{"compound": "antiperovskite Ca₃SnO(100) surface", "space_group": "Pm-3m", "system": "terminated by half a layer of Ca₂O, with CaSn beneath, from the bulk band edges", "method": "DFT (r2SCAN)", "remark": "The ionisation energy lies outside the usual range, so it may be wrong", "surface electron affinity [eV]": 1.51}
{"compound": "triclinic Ag₃FeF₈(100) surface", "space_group": "P1", "system": "Ag-terminated, with 4 F beneath, from the bulk band edges", "method": "DFT (r2SCAN)", "surface electron affinity [eV]": 7.05}
{"compound": "orthorhombic Sb2Se3", "space_group": "Pnma", "system": "sheet, 2 layers", "method": "rev-vdW-DF2", "surface electron affinity [eV]": 4.50, "lab value": "Sb2Se3 (Pnma): surface electron affinity = 4.15 eV"}
{"compound": "tetragonal ordered Mg₀.₅Cd₀.₅S(001) surface", "space_group": "P-4m2", "system": "terminated by half a layer of Cd, with S and Mg beneath, from the bulk band edges", "method": "hybrid DFT (HSE06)", "surface electron affinity [eV]": 3.39}